DFT results

tetragonal Sc₂CoAg [P4/mmm, no. 123], at a pressure of 6 GPa by PBEsol+DMFT → linear specific heat coefficient γ 11.168 mJ/(mol K²)